Simulation summary

* TiO2 in I41/amd, Au migration by the interstitial mechanism, anatase, charge +3: r2SCAN ΔE_m for 3D migration 1.78 eV
* 6H-ZnS in P63mc, Zn migration by the interstitial mechanism, charge: 2, path: the easiest: r²SCAN on a learned potential's paths migration energy 0.60 eV
* SiC, Sn migration by the interstitial mechanism, 3C, charge +4: RPA+ on HSE06's orbitals (remark: this method missed its lab check) ΔE_m for three-dimensional migration 4.84 eV
* diamond-cubic carbon, interstitial vanadium diffusion, q = 0, unpaired electrons: 1: HSE06 ΔE_m for three-dimensional migration 1.85 eV